crystal	symmetry	method	unit-cell volume [Å³]	number of formula units Z
PtCo5Si3	Amm2	DFT-PBEsol	208.5	2